First-principles data

At the r2SCAN+rVV10 level, Hg8Cd7MoTe8S8 in P1 shows a unit cell volume of 947.5 Å³ and a number of formula units Z of 1. According to RPBE, ZrI$_{3}$ in #59 (remark: it relaxed far from the starting structure) has a unit cell volume of 977.8 Å³ and a number of atoms in the cell of 16.